With DFT (r2SCAN), we obtain for CaPd4AlSn2 in No. 166 a permittivity at 633 nm (ε1) of -7.0 and a permittivity at 633 nm (ε2) of 12.
With DFT (r2SCAN), we obtain for ZrNi4Au in F-43m a permittivity at 633 nm (ε1) of -11 and a permittivity at 633 nm (ε2) of 24.
With DFT (r2SCAN), we obtain for Mg4Ag5Au in No. 12 a permittivity at 633 nm (ε1) of -14 and a permittivity at 633 nm (ε2) of 11.
Calculations on Y2CoAl4Si2 in I4/mmm with DFT (r2SCAN) yield a permittivity at 633 nm (ε1) of 7.6 and a permittivity at 633 nm (ε2) of 18.
With DFT (r2SCAN), we obtain for Ti4GeSbN2 in No. 187 a permittivity at 633 nm (ε1) of -0.92 and a permittivity at 633 nm (ε2) of 20.
Calculations on La3Zr2TaN6 in No. 12 with DFT (r2SCAN) yield a permittivity at 633 nm (ε1) of -4.5 and a permittivity at 633 nm (ε2) of 2.9.
Calculations on Rh4IrPt4 in No. 139 with DFT (r2SCAN) yield a permittivity at 633 nm (ε1) of -30 and a permittivity at 633 nm (ε2) of 28.
With DFT (r2SCAN), we obtain for BaPtSn2Ge in No. 107 a permittivity at 633 nm (ε1) of 3.5 and a permittivity at 633 nm (ε2) of 22.
Calculations on BaMg3Ga in No. 11 with DFT (r2SCAN) yield a permittivity at 633 nm (ε1) of -4.1 and a permittivity at 633 nm (ε2) of 27.
With DFT (r2SCAN), we obtain for NdPdSn in No. 189 a permittivity at 633 nm (ε1) of 2.8 and a permittivity at 633 nm (ε2) of 18.
Calculations on CaPdAg2 in No. 63 with DFT (r2SCAN) yield a permittivity at 633 nm (ε1) of -6.6 and a permittivity at 633 nm (ε2) of 9.1.
With DFT (r2SCAN), we obtain for MgRhBi in No. 216 a permittivity at 633 nm (ε1) of -2.7 and a permittivity at 633 nm (ε2) of 10.
Calculations on Sr2Al3Sn in R-3m with DFT (r2SCAN) yield a permittivity at 633 nm (ε1) of -9.6 and a permittivity at 633 nm (ε2) of 18.
With r²SCAN+rVV10, we obtain for La4AuSe2S in No. 10 a permittivity at 633 nm (ε1) of -2.8 and a permittivity at 633 nm (ε2) of 4.8.
With DFT (r2SCAN), we obtain for BaZn6Al2 in No. 123 a permittivity at 633 nm (ε1) of -10 and a permittivity at 633 nm (ε2) of 25.
Calculations on La6Ge3N2 in I4/mmm with DFT (r2SCAN) yield a permittivity at 633 nm (ε1) of 9.0 and a permittivity at 633 nm (ε2) of 13.
With DFT (r2SCAN), we obtain for Sr3Ag9Ga2 in No. 71 a permittivity at 633 nm (ε1) of -15 and a permittivity at 633 nm (ε2) of 13.
Calculations on La2Cu2Al in C2/c with DFT (r2SCAN) yield a permittivity at 633 nm (ε1) of -9.8 and a permittivity at 633 nm (ε2) of 20.
Calculations on Ba2PdNbO6 in No. 225 with DFT (r2SCAN) yield a permittivity at 633 nm (ε1) of 4.1 and a permittivity at 633 nm (ε2) of 0.68.
With DFT (r2SCAN), we obtain for BaAu3Sn4 in P4/mmm a permittivity at 633 nm (ε1) of -6.4 and a permittivity at 633 nm (ε2) of 19.
With DFT (r2SCAN), we obtain for HfPd9In2 in No. 123 a permittivity at 633 nm (ε1) of 7.0 and a permittivity at 633 nm (ε2) of 31.
Calculations on NbVWMo in No. 216 with DFT (r2SCAN) yield a permittivity at 633 nm (ε1) of 2.3 and a permittivity at 633 nm (ε2) of 24.
Calculations on Sc4HfCu5 in No. 123 with DFT (r2SCAN) yield a permittivity at 633 nm (ε1) of -2.5 and a permittivity at 633 nm (ε2) of 8.5.
Calculations on HfRuIrIn in No. 216 with DFT (r2SCAN) yield a permittivity at 633 nm (ε1) of 5.2 and a permittivity at 633 nm (ε2) of 26.
With DFT (r2SCAN), we obtain for BaNi2Sn2 in C2/m a permittivity at 633 nm (ε1) of -3.6 and a permittivity at 633 nm (ε2) of 10.
With DFT (r2SCAN), we obtain for VFeCoRu in No. 47 a permittivity at 633 nm (ε1) of 5.3 and a permittivity at 633 nm (ε2) of 32.
Calculations on VPt8 in I4/mmm with DFT (r2SCAN) yield a permittivity at 633 nm (ε1) of -27 and a permittivity at 633 nm (ε2) of 32.
Calculations on EuYIn2 in P4/mmm with DFT (r2SCAN) yield a permittivity at 633 nm (ε1) of 1.3 and a permittivity at 633 nm (ε2) of 25.
Calculations on Nb6MoRh in No. 200 with DFT (r2SCAN) yield a permittivity at 633 nm (ε1) of -9.9 and a permittivity at 633 nm (ε2) of 37.
Calculations on ThSc3Ru4 in No. 166 with DFT (r2SCAN) yield a permittivity at 633 nm (ε1) of 1.8 and a permittivity at 633 nm (ε2) of 18.
Calculations on YZr4Ir5 in No. 123 with DFT (r2SCAN) yield a permittivity at 633 nm (ε1) of -1.9 and a permittivity at 633 nm (ε2) of 12.
Calculations on Ag4InSb in No. 216 with DFT (r2SCAN) yield a permittivity at 633 nm (ε1) of -6.1 and a permittivity at 633 nm (ε2) of 22.